A fluorine-on-sulfur substitution (F_S) in 1T-ZrS2 in P-3m1 (in the growth that favours it most) was studied in r²SCAN+rVV10 with HSE06 band edges (remark: further charges may be stable), where its formation energy with Fermi level at valence band top (charge +1) equals -0.59 eV and its formation energy with Fermi level at valence band top (charge 0) equals 1.07 eV.

An indium-on-cadmium substitution (In_Cd) in SnCd2SiAs4 in I-4 (site 2a at 0 0 0, in the growth that favours it most) was studied in r²SCAN+rVV10 with HSE06 band edges, where its formation energy with Fermi level at valence band top (charge +1) equals -0.48 eV and its formation energy with Fermi level at valence band top (charge 0) equals 0.43 eV.

Within r²SCAN+rVV10 with HSE06 band edges, an oxygen-on-chlorine substitution (O_Cl) in AuCl in I41/amd (in equilibrium with the phases into which the crystal would decompose) is found to have a formation energy with Fermi level at valence band top (charge +1) of 2.66 eV, a formation energy with Fermi level at valence band top (charge 0) of 1.84 eV and a formation energy with Fermi level at valence band top (charge -1) of 2.75 eV.

Interstitial O in delafossite CuRhO2 in R-3m (in the growth that favours it most) was studied in r²SCAN with HSE06 band edges (remark: further charges may be stable), where its formation energy with Fermi level at valence band top (charge 0) equals 1.29 eV.

A selenium self-interstitial (Se_i) in Zn3CdSe4 in P-43m (in the growth that favours it most) was studied in r²SCAN with HSE06 band edges, where its formation energy with Fermi level at valence band top (charge +3) equals 2.45 eV, its formation energy with Fermi level at valence band top (charge +2) equals 1.76 eV, its formation energy with Fermi level at valence band top (charge +1) equals 1.57 eV, its formation energy with Fermi level at valence band top (charge 0) equals 2.03 eV and its formation energy with Fermi level at valence band top (charge -1) equals 4.60 eV.

Within r²SCAN+rVV10 with HSE06 band edges, a manganese-on-indium substitution (Mn_In) in In2SrSe4 in Fddd (site 32h at 0.09 0.0 0.95, in the growth that favours it most) is found to have a formation energy with Fermi level at valence band top (charge -1) of 1.59 eV.

Ba vacancy in Ba2SrSeO6 in Fm-3m (in the growth that favours it most) was studied in r²SCAN with HSE06 band edges, where its formation energy with Fermi level at valence band top (charge +1) equals 3.23 eV, its formation energy with Fermi level at valence band top (charge -1) equals 4.91 eV and its formation energy with Fermi level at valence band top (charge -2) equals 6.08 eV.

Within r²SCAN+rVV10 with HSE06 band edges, a nickel-on-copper substitution (Ni_Cu) in CuYTe2 in P3m1 (in the growth that favours it most) (remark: further charges may be stable) is found to have a formation energy with Fermi level at valence band top (charge +1) of 1.02 eV, a formation energy with Fermi level at valence band top (charge 0) of 0.77 eV and a formation energy with Fermi level at valence band top (charge -1) of 1.18 eV.

Within r²SCAN+rVV10 with HSE06 band edges, a hydrogen-site vacancy (V_H) in C2H3ClCuN in Pnma (site 4c at 0.2 0.25 0.43, in equilibrium with the phases into which the crystal would decompose) (remark: further charges may be stable; The perfect crystal gains by a distortion that a defect or a carrier set off in another calculation, so it is probably unstable at 0 K, and these numbers are for the undistorted form) is found to have a formation energy with Fermi level at valence band top (charge -1) of 2.07 eV.

A hydrogen interstitial defect (H_i) in TbLiSe2 in R-3m (in the growth that favours it most) was studied in r²SCAN with HSE06 band edges, where its formation energy with Fermi level at valence band top (charge +1) equals 0.57 eV, its formation energy with Fermi level at valence band top (charge 0) equals 2.54 eV and its formation energy with Fermi level at valence band top (charge -1) equals 3.33 eV.

A calcium-site vacancy (V_Ca) in dolomite-type CaSnB2O6 (in the growth that favours it most) was studied in r²SCAN with HSE06 band edges, where its formation energy with Fermi level at valence band top (charge -1) equals 6.02 eV and its formation energy with Fermi level at valence band top (charge -2) equals 8.16 eV.

Within r²SCAN with HSE06 band edges, a lead self-interstitial (Pb_i) in Pb5O8S in P21/c (in the growth that favours it most) (remark: further charges may be stable) is found to have a formation energy with Fermi level at valence band top (charge +2) of -1.73 eV and a formation energy with Fermi level at valence band top (charge 0) of 3.08 eV.